DFT results

r2SCAN+U run on CoMn2O5 (Imma) finished: volume of the conventional unit cell = 1358 Å³, number of atoms in the cell = 128
PET-OMat-S+D3(BJ) (machine-learned potential) run on AgGaP2Se4S2 (C2) finished: conventional cell volume (Z = 2) = 447.2 Å³, volume per atom = 22.36 Å³
DFT (PBEsol) run on KCuH₂O₂ (C2, #5) finished: volume of the conventional unit cell (12 atoms) = 167.4 Å³, volume per atom = 13.95 Å³
PET-OMat-S (machine-learned potential) run on TiVMo₂O₆ (R3, #146) (remark: doubtful: it relaxed to a cell whose proportions differ from the given one's by over 8%) finished: volume of the conventional unit cell (hexagonal axes) = 353.9 Å³, number of formula units Z = 3, volume per atom = 11.80 Å³
r2SCAN+rVV10 run on Zn3SbBr3 (Pmm2) finished: conventional cell volume = 201.7 Å³, number of atoms in the cell = 7
DFT (PBEsol) run on GeSi₈C (Cm, #8) finished: unit cell volume = 358.1 Å³, number of formula units Z = 2
GFN1-xTB (tight binding) run on VTi2SiC4 (P3m1) finished: unit cell volume = 89.88 Å³, number of atoms in the cell = 8
DFT (PBEsol) run on CuInTe2 (I-42d) finished: conventional cell volume (Z = 4) = 473.8 Å³